First-principles data

[DFT (r2SCAN)] MnNiP₂ [Pmc2₁, #26]: energy above hull = 53 meV/atom, cohesive energy = 4.15 eV/atom, states at Fermi level = 0.35 per eV per atom, unenhanced Sommerfeld coefficient = 3.32 mJ/(mol K²), density = 6.02 g/cm³
[r²SCAN+rVV10] a-Ge₃₁Sb₇Se₆₂ (remark: a learned potential made the glass): vibrational entropy at 300 K = 4.88 k_B per atom, zero-point energy = 27.2 meV/atom
[DFT (r2SCAN)] MgTaNbO₆ [P2₁2₁2, #18]: vibrational entropy (50 K) = 7.2 J/(mol K), vibrational entropy (100 K) = 31.5 J/(mol K), vibrational entropy (200 K) = 96.3 J/(mol K), vibrational entropy (298 K) = 154.8 J/(mol K), vibrational entropy (600 K) = 286.2 J/(mol K), vibrational entropy (1000 K) = 394.2 J/(mol K)
[PBEsol+DMFT] TiB [Pnma, #62]: electronic heat capacity coefficient γ = 2.668 mJ/(mol K²) [experiment: Sommerfeld coefficient = 2.96 mJ/(mol K²)]